[r²SCAN] F17La5Sr [P1]: hole Frohlich coupling = 9.88, mean longitudinal polar phonon = 48 meV
[r2SCAN with HSE06 band edges] Hf2ON2 [P1], C on O's site, site 1a at 0.24 0.78 0.74 (remark: further charges may be stable): emission width at 300 K (electron capture at charge -1) = 0.53 eV
[PBEsol+DMFT at 600 K with a fixed double counting] CaCo2N2 [P-3m1], double counting: fixed, bands: pbesol, kelvin: 600: magnetic ions' share of the states at the poorer edge of the gap by DMFT, taken as 0 if there is no gap or a wide band sets it = 0.00 %
[PBEsol] CuNbNi [Imma], superlattice with a 1 + 1 repeat: density of states within about 0.4 eV of the Fermi level = 1.344 states/eV per atom
[r²SCAN] Ga2O6Sr3 [I4/mmm], interchange of one Ga atom and one Sr atom, charge: 0: energy to exchange two nearby atoms = 3.60 eV
[r2SCAN+rVV10] (001) carbon dioxide surface [P42/mnm], CO2 termination above CO2: outer atoms move out from slab middle (C) = 0.02 Å, outer atoms move out from slab middle (O) = 0.03 Å
[r²SCAN] TiCu5Zn4 [P4/mmm]: shear modulus = 41.3 GPa, Young's modulus = 112 GPa, Poisson ratio = 0.36, density = 8.13 g/cm³, hydrostatic bulk modulus = 136 GPa, universal anisotropy index = 11
[r2SCAN+U] NiO7P2Zn [P21/c]: log moment slope with log volume = 0.00, hydrostatic bulk modulus = 129 GPa
[r2SCAN+rVV10] AlFeSb [F-43m]: largest atomic moment = 2.12 μB
[PBEsol] AgPtTi4 [P4/mmm]: elastic constant C33 = 158.6 GPa, elastic constant C44 = 93.63 GPa, Poisson's ratio (Hill average) = 0.329, longitudinal speed of sound in a polycrystal = 5.099 km/s, transverse speed of sound in a polycrystal = 2.576 km/s, elastic Debye temperature = 339.9 K
[HSE06] amorphous Nb2O5, Cl on O's site (remark: this method failed its lab check; a learned potential made the glass): standard deviation over sites of the transition level above valence band (+1/0) = 0.24 eV, standard deviation over sites of the transition level above valence band (0/-1) = 0.36 eV, standard deviation over sites of the transition level above valence band (+1/-1) = 0.13 eV
[PBEsol] tantalum monoarsenide [I41md], at a pressure of 12 GPa: shear modulus (Hill average) = 112.7 GPa, Young's modulus (Hill average) = 292.6 GPa, elastic constant C11 = 373.0 GPa, elastic constant C12 = 220.3 GPa, elastic constant C13 = 175.9 GPa, elastic constant C33 = 309.8 GPa
[r2SCAN+rVV10 with HSE06 band edges] P21/c As2S3(010) on R-3c Ba3W2O9(01-12): valence offset (film less substrate) = 0.74 eV, conduction offset (film less substrate) = -1.48 eV
[r²SCAN] LiPt2Al [I4/mmm]: states at the Fermi level per eV per atom of its element (Pt 5d) = 0.12, states at the Fermi level per eV per atom of its element (Al 3p) = 0.22
[r²SCAN] vanadium-gallium [P4/mmm]: states at the Fermi level per eV per atom of its element (V 3d) = 0.65, states at the Fermi level per eV per atom of its element (Ga 4s) = 0.003, states at the Fermi level per eV per atom of its element (Ga 4p) = 0.075
[r2SCAN, from the optical spectrum] TcTi3 [Immm]: plasma energy of the free electrons = 3.98 eV